First-principles data

Task: estimate the r²SCAN+rVV10 result for F-43m BeS(111)B on Fd-3m Si(111), fit 3.
Answer: shortest distance across 2.10 Å

Task: estimate the HSE06 with spin–orbit coupling result for holes in double perovskite Ba2ScSbO6.
Answer: Seebeck coefficient at 900 K (doping 1e+18 per cm³) 841 μV/K, Seebeck coefficient at 900 K (doping 1e+19 per cm³) 643 μV/K, Seebeck coefficient at 900 K (doping 1e+20 per cm³) 445 μV/K and Seebeck coefficient at 900 K (doping 1e+21 per cm³) 247 μV/K

Task: estimate the DFT (r2SCAN) result for Ca4Bi6O13 [Amm2, No. 38].
Answer: nearest neighbours (Bi–O) 2.05 Å and nearest neighbours (Ca–O) 2.37 Å

Q: What does r²SCAN+U give for CoSnTeO6 [P-31c] (at 600 K)?
A: The frequency below which heat is carried in 100 nm grains (50%) is 85 cm-1 and the frequency below which heat is carried in 100 nm grains (90%) is 289 cm-1.

Q: What does DFT (LDA) give for CdHgZn4S4Se2 [Cm, No. 8]?
A: The mean electron effective mass is 0.08 electron masses.

Q: What does DFT (r2SCAN) give for Ca8MgPd2 [C2/m, No. 12]?
A: The resistivity times mean free path along worst axis is 25.8 ×10⁻¹⁶ Ω m².

Task: estimate the r²SCAN+rVV10 result for K2TcI4Cl2 [C2/m, No. 12].
Answer: mean electron effective mass 6.40 electron masses

Q: What does DFT (r2SCAN) give for La3Li2Sn2 [Immm, No. 71] ((001) in-plane biaxial strain of -2.4%)?
A: The lattice constant a is 4.530 Å, the lattice constant b is 4.632 Å, the lattice constant c is 19.33 Å, the density is 5.470 g/cm³, the mean distance to the nearest neighbour is 2.946 Å and the shortest distance from Sn to its first shell of neighbours is 2.701 Å.

Task: estimate the r²SCAN+U result for K3Ni2O4 [Cmcm, No. 63].
Answer: density 3.45 g/cm³ and energy above competing phases -11 meV/atom

Q: What does DFT-PBEsol give for Ca4MgPdSi2 [I4/mcm, No. 140]?
A: The net magnetic moment is 0.00 μB per atom.

Task: estimate the DFT (r2SCAN) result for La4AgZn [P4/mmm].
Answer: mean Bader charge (La) 0.68 e, mean Bader charge (Ag) -1.42 e and mean Bader charge (Zn) -1.32 e

Q: What does r²SCAN with the coupling to phonons give for Ti4NbN5 [I4/m, No. 87] (spin-orbit: if heavy)?
A: The Sommerfeld coefficient γ in r2SCAN, with any correction for spin-orbit coupling is 15.59 mJ/(mol K²).

Task: estimate the hybrid DFT (HSE06) result for orthorhombic InS.
Answer: theoretical band gap 1.80 eV
Experiment gives InS (Pnnm) a band gap of 1.9 eV (orthorhombic).

Task: estimate the DFT (r2SCAN) result for Ti2WRh9 [R3m, No. 160].
Answer: reflectance (450 nm) 71 %, reflectance (550 nm) 64 %, reflectance (633 nm) 60 % and reflectance (650 nm) 60 %

Task: estimate the r²SCAN+rVV10 result for an Al(111)/Li-terminated LiAlO2(101) stack (remark: this method failed a lab check: a work of adhesion's change between two substrates).
Answer: work of separation 0.82 J/m², work of adhesion (at most twice the metal's surface energy) 0.82 J/m² and contact angle 102 degrees

Task: estimate the r²SCAN+rVV10 result for P-1 In4Sn3O12(01-1) on Fm-3m ScN(100).
Answer: work of separation 1.59 J/m², shortest distance across 2.11 Å and interface dipole 1.03 eV